Calculated properties

Calculations on LuUO₄ (R3̄m) with r2SCAN+U yield a total magnetic moment of 0.00 μB per formula unit. With r²SCAN, we obtain for Ba₂ReO₃N (Immm) a net moment of 0.00 μB/formula unit. With r2SCAN+D4, we obtain for AlI3 (P21/c) a magnetic moment per formula unit of 0.00 μB. Calculations on ScSbS₃ (R3̄m) with r2SCAN+D4 yield a net magnetic moment of 0.00 μB per formula unit. With r2SCAN+U, we obtain for AgMnInCl₆ (P4₂nm) a net magnetic moment per formula unit of 0.00 μB. With r2SCANh, we obtain for Ti₁₅Sn₈SiO₄₈ (C2) a magnetic moment of 0.00 μB per formula unit. Calculations on Ca₈Mg₇Ni₂ (I4/mmm) with r²SCAN yield a total magnetic moment of 0.00 μB per formula unit. Calculations on V₃W₅Cu₂ (P3̄) with r²SCAN (remark: the magnetic order is undecided) yield a net magnetic moment of 0.45 μB/formula unit. With r2SCAN+U, we obtain for CrTaO₄ (I4₁md) a total magnetic moment of 0.00 μB/formula unit. With HSE, we obtain for Tl₄CdNb₂O₈ (P4̄) a total spin moment of 0.00 μB/formula unit. Calculations on LiAlGeSe₄ (I4̄) with r2SCAN+rVV10 yield a net moment of 0.00 μB/formula unit. With r²SCAN, we obtain for FeRh₉Pt₂ (P4/mmm) a total magnetic moment of 4.18 μB per formula unit. Calculations on Be3Sn2P4Se (P222) with r²SCAN yield a magnetic moment per formula unit of 0.00 μB. Calculations on CaMoF6 (R-3) with r2SCAN+U yield a magnetic moment of 2.0 μB per formula unit. With r²SCAN, we obtain for MgZrN₂ (Fd3̄m) a total spin moment per formula unit of 0.00 μB. With HSE, we obtain for stolzite (PbWO₄) a magnetic moment of 0.00 μB per formula unit. With r2SCAN+rVV10, we obtain for AuAlGeTe₃ (R3m) a total magnetic moment per formula unit of 0.00 μB. Calculations on Ca₂(BH₄)₃Cl (C222₁) with r²SCAN yield a total spin moment of 0.00 μB per formula unit. With r2SCAN+U, we obtain for Mn2InO4 (I41/amd) a magnetic moment of 0.00 μB/formula unit. Calculations on U4Rh7Sb6 (Im-3m) with GGA-PBE yield a total spin moment per formula unit of 10.26 μB. Calculations on SrCoGe₂O₆ (C2/c) with r2SCAN+U yield a magnetic moment of 0.00 μB per formula unit. With r²SCAN, we obtain for YFe₁₁Si (Pmma) (remark: the magnetic order is undecided) a magnetic moment of 28.6 μB/formula unit. Calculations on Sr3Mn2FeO9 (P3m1) with GGA-PBEsol (remark: another spin order may be lower) yield a magnetic moment of 4.00 μB per formula unit. Calculations on Hf₂CrN (Immm) with MN15-L (remark: another spin order may be lower) yield a total magnetic moment per formula unit of 2.30 μB.